Calculated properties

Within DFT-PBEsol, Mn4ZnGaC2 (P-6m2) (remark: other calculations of this phase find no net moment) is found to have a magnetic moment per formula unit of 7.30 μB.
PtNi2Al (I-4m2) was studied in rMS-RPBEl, where its magnetic moment per formula unit equals 0.91 μB.
Cu2AlO4 (P2/m) was studied in r2SCAN+U, where its magnetic moment per formula unit equals 0.00 μB.
Ba2Sc2O5 (P4/mmm) was studied in DFT (r2SCAN), where its magnetic moment per formula unit equals 0.00 μB.
Pd3Ni7 (C2/m) was studied in DFT (r2SCAN), where its magnetic moment per formula unit equals 6.70 μB.
Al2Ge (P4/nmm) was studied in DFT (r2SCAN), where its magnetic moment per formula unit equals 0.00 μB.
Li2CrO3 (Cm) was studied in r2SCAN+U, where its magnetic moment per formula unit equals 0.00 μB.
Within DFT (r2SCAN), Ba5Rh (Pmma) is found to have a magnetic moment per formula unit of 0.10 μB.
Within DFT (r2SCAN), FeCo5Ga4 (R-3m) is found to have a magnetic moment per formula unit of 0.00 μB.
Ni3PtZn4 (Pmmm) was studied in DFT (r2SCAN), where its magnetic moment per formula unit equals 0.00 μB.
ZrGeSi (I41/amd) was studied in DFT (r2SCAN), where its magnetic moment per formula unit equals 0.00 μB.
Mg2VO4 (I4_1/amd) was studied in r2SCAN+U (remark: the magnetic order is undecided), where its magnetic moment per formula unit equals 1.00 μB.